Computed values

Q: What does a dielectric-dependent hybrid + spin-orbit coupling give for the barium stannate/potassium tantalate heterojunction, (001) orientation, at the in-plane lattice constant of NdScO3?
A: The hole barrier from the first layer into the second is -0.368 eV, the computed first layer's gap is 3.632 eV and the computed second layer's gap is 3.717 eV.

Q: What does r2SCAN give for DyNi12B6 (space group R-3m)?
A: The states at the Fermi level per eV per atom of its element (Dy 5d) is 0.39, the states at the Fermi level per eV per atom of its element (Ni 3d) is 0.50 and the states at the Fermi level per eV per atom of its element (B 2p) is 0.27.

Q: What does r2SCAN give for AuInS2 (space group P63/mmc) (at 300 K)?
A: The median speed (heat carriers along the best direction) is 2.2 km/s and the median lifetime (heat carriers along the best direction) is 31 ps.

Task: estimate the HSE06 + spin-orbit coupling result for conduction-band electrons in LuSBr (space group Pmmn, #59).
Answer: Seebeck coefficient at 900 K (doping 1e+18 per cm³) -746 μV/K, Seebeck coefficient at 900 K (doping 1e+19 per cm³) -548 μV/K, Seebeck coefficient at 900 K (doping 1e+20 per cm³) -353 μV/K and Seebeck coefficient at 900 K (doping 1e+21 per cm³) -175 μV/K

Task: estimate the r2SCAN result for Li2CeCoH8 (space group P-3m1, #164).
Answer: electron density of states mass 1.1 m_e, effective density of conduction states at 300 K 3.1e+19 per cm³, distance to the next conduction band of its spin 0.30 eV, distance to the conduction bottom of the other spin 0.05 eV, hole mass 31 m_e and hole density of states mass 22 m_e

Q: What does r2SCAN give for the (001) surface of Zr2TiPd4As4 (space group Pm) (ending in Zr over As and Pd)?
A: The work function is 3.6 eV.

Task: estimate the r²SCANh result for Lu3Ga2Al3O12 garnet.
Answer: electronic permittivity 3.48, lowest optical vibration at Γ 84 cm⁻¹ and highest vibration at Γ, with the longitudinal shift 868 cm⁻¹

Task: estimate the r2SCAN result for SrCu6P2 (space group P4/mmm, #123).
Answer: wavelength (dip in reflectance) 420 nm and reflectance (dip in reflectance) 36 %

Task: estimate the r2SCAN result for HfVGa (space group I4/mmm) (remark: The state that began with all its spins parallel has lost its moments, and lies 44 meV per spin above this order in r2SCAN, which is far less than parallel spins do in the model. So its spins don't follow the model, and none of these values can be relied on).
Answer: mean spins with what they induce (V) 1.5 μB

Task: estimate the r2SCAN result for YAl3Ge3 (space group R-3).
Answer: states at the Fermi level 0.11 per eV per atom

Task: estimate the rSCAN result for V3N2 (space group R-3c, #167) (on the lattice of Nb3N2).
Answer: density of states within about 0.2 eV of the Fermi level 0.867 states/eV per atom

Q: What does PBEsol give for Ir7In (space group Fm-3m, #225)?
A: The energy of formation is 0.0 eV/atom.